Calculated properties

CsIrSe2 (R3m)
functional: DFT (PBEsol)
remark: without LO-TO splitting
ω_max(Γ): 217 cm-1

Mg3MoN3 (Cmcm)
functional: DFT (r2SCAN)
remark: without LO-TO splitting
ω_max(Γ): 828 cm-1